Simulation summary

According to r2SCAN+rVV10, BaV2O6·H2O in P212121 has a ΔE_f of -2.43 eV/atom. According to r2SCAN, La2RuAg in P4/mmm has an average atomic basin volume of lanthanum from Bader analysis of 22.7 Å^3, an average atomic basin volume of ruthenium from Bader analysis of 25.8 Å^3 and an average atomic basin volume of silver from Bader analysis of 28.6 Å^3.